Simulation summary

| Crystal | Symmetry | Theory | Remark | Result |
|---|---|---|---|---|
| MgCdSi$_{2}$As$_{4}$ | I-4 | DFT (PBEsol) | doubtful | ε$_{s}$ 14.0 |
| Sc$_{3}$Ga$_{2}$Al$_{3}$N$_{8}$ | Cmm2 | WC | - | theoretical minimum direct energy gap 2.521 eV |